Computed values

1. NiCu3 [P-6m2], (11-20) surface, 5.0 Å film: PBEsol+DMFT electronic specific heat coefficient C_el/T 11.660 mJ/(mol K²)
2. Co3Ga2Al2 [R-3m], (0001) surface, 12.8 Å film: PBEsol+DMFT electronic specific heat coefficient C_el/T 19.642 mJ/(mol K²)
3. PdSb3Ta2 [P-4m2]: PBEsol+DMFT electronic specific heat coefficient C_el/T 9.108 mJ/(mol K²)
4. Ir5Ni [Pm]: PBEsol+DMFT electronic specific heat coefficient C_el/T 20.058 mJ/(mol K²)
5. InMo3 [P4/mmm]: PBEsol+DMFT electronic specific heat coefficient C_el/T 7.336 mJ/(mol K²)
6. RuZr4 [I4/m]: PBEsol+DMFT electronic specific heat coefficient C_el/T 15.075 mJ/(mol K²)
7. MgTiPtPd [F-43m]: PBEsol+DMFT electronic specific heat coefficient C_el/T 9.312 mJ/(mol K²)
8. AlIrRhZn(110) slab [F-43m], film thickness 4.2 Å: PBEsol+DMFT electronic specific heat coefficient C_el/T 7.900 mJ/(mol K²)
9. Bi2O8PdPt [P2/m], (100) plane strained biaxially by -1%: PBEsol+DMFT (remark: doubtful: the cells may differ in a second way, such as a distortion that only some of them made, so their differences needn't come from the stated change) electronic specific heat coefficient C_el/T 10.06 mJ/(mol K²)
10. MoO2, (110) film, about 10 Å thick, with S for the outermost O: PBEsol+DMFT electronic specific heat coefficient C_el/T 3.828 mJ/(mol K²)
11. Ca2GaIrRuSi [Pmm2]: PBEsol+DMFT electronic specific heat coefficient C_el/T 3.786 mJ/(mol K²)
12. D019 WCo3 [P63/mmc], -3% biaxial strain in the (0001) plane, other dimensions held: PBEsol+DMFT electronic specific heat coefficient C_el/T 16.936 mJ/(mol K²)
13. AgNi3 [Pm-3m]: PBEsol+DMFT electronic specific heat coefficient C_el/T 70.48 mJ/(mol K²)
14. TaTi [P2_1/m]: PBEsol+DMFT electronic specific heat coefficient C_el/T 7.414 mJ/(mol K²)
15. ScTiW [Imma]: PBEsol+DMFT electronic specific heat coefficient C_el/T 16.161 mJ/(mol K²)
16. S2Se6VW3 [P-6m2]: PBEsol+DMFT electronic specific heat coefficient C_el/T 14.59 mJ/(mol K²)
17. CrOs3Al2 [Cmmm]: PBEsol+DMFT electronic specific heat coefficient C_el/T 16.266 mJ/(mol K²)
18. MoS4Ta [Pmma], sheet, 1-layer-thick film: PBEsol+DMFT electronic specific heat coefficient C_el/T 5.796 mJ/(mol K²)
19. hcp Ti: PBEsol+DMFT electronic specific heat coefficient C_el/T 2.693 mJ/(mol K²) [observed: Sommerfeld coefficient = 3.3 mJ/(mol K²) (α, A3)]
20. AlCo2Cu [P4/mmm]: PBEsol+DMFT electronic specific heat coefficient C_el/T 28.668 mJ/(mol K²)
21. Al5CoIr4 [P4/mmm], (001) plane strained biaxially by +1.2%: PBEsol+DMFT electronic specific heat coefficient C_el/T 7.81 mJ/(mol K²)
22. Al3Co2Fe(101) slab [P4/mmm], film thickness 5.4 Å: PBEsol+DMFT electronic specific heat coefficient C_el/T 90.84 mJ/(mol K²)
23. RhTa(001) slab [P2/m], film thickness 4.5 Å: PBEsol+DMFT electronic specific heat coefficient C_el/T 6.676 mJ/(mol K²)
24. Br2I2MoO [C2/m], (001) plane strained biaxially by +1.5%: PBEsol+DMFT electronic specific heat coefficient C_el/T 3.708 mJ/(mol K²)
25. B3Mo [R-3m]: PBEsol+DMFT electronic specific heat coefficient C_el/T 1.180 mJ/(mol K²)
26. MoNbSi [Pnma]: PBEsol+DMFT electronic specific heat coefficient C_el/T 6.264 mJ/(mol K²)
27. LiPtRhSc [F-43m]: PBEsol+DMFT electronic specific heat coefficient C_el/T 3.096 mJ/(mol K²)
28. Y2CoPt3Si4 [P-4m2]: PBEsol+DMFT electronic specific heat coefficient C_el/T 21.56 mJ/(mol K²)
29. MgPt4Ni2Pd2 [Imm2]: PBEsol+DMFT electronic specific heat coefficient C_el/T 42.381 mJ/(mol K²)
30. Ru3CoNi2 [Pmmm], on the lattice of Fe3CoNi2: PBEsol+DMFT electronic specific heat coefficient C_el/T 26.424 mJ/(mol K²)
31. Ta7Ni6 [R-3m], (10-11) surface, 4.2 Å film: PBEsol+DMFT electronic specific heat coefficient C_el/T 32.24 mJ/(mol K²)
32. AgAl2Co4Cu [Cmmm]: PBEsol+DMFT electronic specific heat coefficient C_el/T 99.20 mJ/(mol K²)